Within r2SCAN+U, Co₃Ca₂O₈ [P-1] is found to have a unit cell volume of 144.2 Å³ and a number of formula units Z of 1.

Within r2SCAN+rVV10, In2SnSe4 [Pnma] is found to have a unit cell volume of 704.5 Å³, a number of atoms in the cell of 28 and a volume per atom of 25.16 Å³.